CoNi5 (P-62m)
functional: DFT-PBEsol
ρ: 9.382 g/cc
mean distance to the closest neighbouring atom: 2.446 Å
a: 4.244 Å
unit cell dimension c: 3.999 Å
mean Co-site bond distance (CN = 12): 2.449 Å

IrPtSnSiSb (Cmc21)
functional: r²SCAN+rVV10
ρ: 11.33 g/cc
energy relative to competing phases: 173 meV per atom
atomization energy per atom: 5.37 eV/atom
total density of states (TDOS) at EF: 0.30 per eV per atom

CaLa2RhS5O (P1)
functional: DFT (r2SCAN)
ρ: 4.705 g/cc
mean distance to the closest neighbouring atom: 2.319 Å
a: 5.758 Å
unit cell dimension b: 6.635 Å
unit cell dimension c: 6.647 Å
average O nearest-neighbor distance: 2.127 Å

Sr2Cu5Al5 (Cmmm)
functional: DFT (r2SCAN)
ρ: 4.97 g/cc
energy relative to competing phases: 54 meV per atom
atomization energy per atom: 3.69 eV/atom
total density of states (TDOS) at EF: 0.41 per eV per atom

Ta3Te4 (P63/m)
functional: r²SCAN+rVV10
ρ: 9.70 g/cc
energy relative to competing phases: 56 meV per atom
atomization energy per atom: 5.29 eV/atom
total density of states (TDOS) at EF: 0.41 per eV per atom

Ga5AlSb5As (P3m1)
functional: r²SCAN+rVV10
ρ: 5.33 g/cc
energy relative to competing phases: 26 meV per atom
atomization energy per atom: 3.23 eV/atom

La2Mg3N4 (P21/m)
functional: DFT (r2SCAN)
ρ: 5.02 g/cc
energy relative to competing phases: 13 meV per atom
atomization energy per atom: 4.75 eV/atom

a-Ge39Se24Te37
functional: r²SCAN+rVV10
remark: a learned potential made the glass
mass density: 5.023 g/cc
elastic modulus: 21.834 GPa
mean coordination number ⟨r⟩: 2.760
bond length (mean): 2.563 Å
per-atom formation energy: -0.039 eV/atom

Rb2SiAs2 (Ibam)
functional: DFT (r2SCAN)
ρ: 3.56 g/cc
energy relative to competing phases: -96 meV per atom
atomization energy per atom: 2.96 eV/atom

FePdSbO5 (P21)
functional: r²SCAN+U+rVV10
ρ: 6.66 g/cc
energy relative to competing phases: 41 meV per atom

Eu2Pd3AuGa4 (P4mm)
functional: DFT (r2SCAN)
ρ: 9.26 g/cc
energy relative to competing phases: 13 meV per atom
atomization energy per atom: 3.91 eV/atom
total density of states (TDOS) at EF: 0.66 per eV per atom

Rb2Zr3Te6 (C2/m)
functional: r²SCAN+rVV10
ρ: 5.27 g/cc
energy relative to competing phases: -9 meV per atom
atomization energy per atom: 4.32 eV/atom
total density of states (TDOS) at EF: 0.48 per eV per atom

La3IrSn (Pnma)
functional: DFT (r2SCAN)
ρ: 7.79 g/cc
energy relative to competing phases: -15 meV per atom
atomization energy per atom: 5.29 eV/atom
total density of states (TDOS) at EF: 0.68 per eV per atom

In5BiSe (P3)
functional: r²SCAN+rVV10
ρ: 7.13 g/cc
energy relative to competing phases: 48 meV per atom
atomization energy per atom: 2.79 eV/atom
total density of states (TDOS) at EF: 0.29 per eV per atom

HfPd9Sn2 (P4/mmm)
functional: DFT (r2SCAN)
ρ: 11.92 g/cc
energy relative to competing phases: -1 meV per atom
atomization energy per atom: 4.78 eV/atom
total density of states (TDOS) at EF: 0.18 per eV per atom

a-Si0.6La0.26Al0.14O1.8
functional: r²SCAN+rVV10
remark: a learned potential made the glass
mass density: 3.619 g/cc
elastic modulus: 74.733 GPa
average number of nearest neighbors per cation: 4.824
bond length (mean): 1.983 Å
per-atom formation energy: -3.222 eV/atom

ScTiCr4 (I-4m2)
functional: DFT (r2SCAN)
ρ: 5.35 g/cc

In6WO12 (R-3)
functional: DFT (r2SCAN)
ρ: 7.55 g/cc
energy relative to competing phases: 7 meV per atom
atomization energy per atom: 4.91 eV/atom

Sr2Zr3O8 (C2/m)
functional: DFT (r2SCAN)
ρ: 4.79 g/cc
energy relative to competing phases: 62 meV per atom
atomization energy per atom: 6.90 eV/atom

Al11O15N (Cm)
functional: r²SCAN+rVV10
ρ: 3.71 g/cc
energy relative to competing phases: 59 meV per atom
atomization energy per atom: 6.47 eV/atom

amorphous Ge75Nb18Bi7 oxide
functional: r²SCAN+rVV10
remark: a learned potential made the glass
mass density: 3.989 g/cc
elastic modulus: 42.581 GPa
average number of nearest neighbors per cation: 4.371
bond length (mean): 1.824 Å
per-atom formation energy: -1.918 eV/atom

Hf4V5 (I4/mmm)
functional: DFT (r2SCAN)
ρ: 10.09 g/cc
mean distance to the closest neighbouring atom: 2.731 Å
a: 9.832 Å
unit cell dimension c: 3.298 Å
mean Hf-site bond distance (CN = 14): 3.064 Å

Ti3NbRu (R3m)
functional: DFT (r2SCAN)
ρ: 6.957 g/cc
mean distance to the closest neighbouring atom: 2.647 Å
a: 4.479 Å
unit cell dimension c: 13.91 Å
average bond length from Ti to its 4 closest atoms: 2.715 Å
average bond length from Nb to its 4 closest atoms: 2.633 Å

Ti8In (I4/mmm)
functional: DFT (r2SCAN)
ρ: 5.17 g/cc